Simulation summary

formula, symmetry, theory, result
CoFe4O8Zn, R3m, r²SCAN+U, occupation n_3d per Zn atom 9.9; DOS-weighted average of E − E_VBM over occupied Zn 3d states -5.11 eV; occupation n_3d per Co atom 7.2; DOS-weighted average of E − E_VBM over occupied Co 3d states -2.83 eV; occupation n_3d per Fe atom 5.7; DOS-weighted average of E − E_VBM over occupied Fe 3d states -6.48 eV
CoGeRuZn, F-43m, r²SCAN, "occupation n_3d per Co atom 8.0; cobalt 3d band centre (filled states only, Fermi level at zero) -1.79 eV; occupation n_4d per Ru atom 7.8; ruthenium 4d band centre (filled states only, Fermi level at zero) -2.54 eV; occupation n_3d per Zn atom 9.9; zinc 3d band centre (filled states only, Fermi level at zero) -7.61 eV"
CuIrScY, F-43m, r²SCAN, "occupation n_4d per Y atom 2.4; yttrium 4d band centre (filled states only, Fermi level at zero) -2.69 eV; occupation n_3d per Sc atom 1.8; scandium 3d band centre (filled states only, Fermi level at zero) -2.30 eV; occupation n_5d per Ir atom 8.1; iridium 5d band centre (filled states only, Fermi level at zero) -2.76 eV"
Ga4Nb3Ti, Pmn2_1, r²SCAN, "occupation n_4p per Ga atom 2.2; gallium 4p band centre (filled states only, Fermi level at zero) -3.39 eV"
Ce2CrIrO2P2, P-4m2, r²SCAN, "occupation n_5d per Ir atom 8.0; iridium 5d band centre (filled states only, Fermi level at zero) -3.84 eV; occupation n_3p per P atom 3.6; phosphorus 3p band centre (filled states only, Fermi level at zero) -4.39 eV; occupation n_2p per O atom 4.6; oxygen 2p band centre (filled states only, Fermi level at zero) -4.82 eV"
A15 RhV3, -, r²SCAN, "occupation n_3d per V atom 3.9; vanadium 3d band centre (filled states only, Fermi level at zero) -1.86 eV; occupation n_4d per Rh atom 8.2; rhodium 4d band centre (filled states only, Fermi level at zero) -3.81 eV"
Na4PbSe6Si2, C2, r²SCAN+rVV10, occupation n_6s per Pb atom 2.0; DOS-weighted average of E − E_VBM over occupied Pb 6s states -7.04 eV; occupation n_6p per Pb atom 1.6; occupation n_3p per Si atom 2.4; occupation n_4p per Se atom 4.8; DOS-weighted average of E − E_VBM over occupied Se 4p states -2.17 eV
F8MoNaPb2, P2/m, r²SCAN+U, occupation n_6s per Pb atom 1.9; DOS-weighted average of E − E_VBM over occupied Pb 6s states -5.50 eV; occupation n_6p per Pb atom 0.7; DOS-weighted average of E − E_VBM over occupied Pb 6p states -4.58 eV; occupation n_4d per Mo atom 3.8; DOS-weighted average of E − E_VBM over occupied Mo 4d states -2.32 eV
Sc6ZnGa3, P21/m, r²SCAN, "occupation n_4p per Ga atom 2.6; gallium 4p band centre (filled states only, Fermi level at zero) -2.19 eV"
InSc5Zn4, P4/mmm, r²SCAN, "occupation n_3d per Sc atom 2.1; scandium 3d band centre (filled states only, Fermi level at zero) -1.57 eV; occupation n_3d per Zn atom 9.9; zinc 3d band centre (filled states only, Fermi level at zero) -7.27 eV; occupation n_5s per In atom 1.2; indium 5s band centre (filled states only, Fermi level at zero) -5.96 eV"
MnS4V2, C2/m, r²SCAN, occupation n_3d per Mn atom 5.3; DOS-weighted average of E − E_VBM over occupied Mn 3d states -3.18 eV; occupation n_3d per V atom 3.7; DOS-weighted average of E − E_VBM over occupied V 3d states -2.29 eV; occupation n_3p per S atom 4.8; DOS-weighted average of E − E_VBM over occupied S 3p states -3.80 eV
La6MnTe2, P-62m, r²SCAN+rVV10, "occupation n_5d per La atom 2.4; lanthanum 5d band centre (filled states only, Fermi level at zero) -1.45 eV; occupation n_4f per La atom 0.1; lanthanum 4f band centre (filled states only, Fermi level at zero) -1.19 eV; occupation n_3d per Mn atom 5.4; manganese 3d band centre (filled states only, Fermi level at zero) -3.20 eV"